Computed values

Crystal & Space group & Theory & Unit cell volume [Å³] & Number of formula units Z & Volume per atom [Å³] \\
\hline
Zn$_3$HgSe$_4$ & Amm2, #38 & vdW-DF3-opt2 & 411.7 & 2 & 25.73 \\